{"formula": "Bi3InTa4O16", "sg": "P1", "xc": "r²SCAN", "STH level depth [eV]": 1.35, "EST(h⁺) [eV]": 0.532}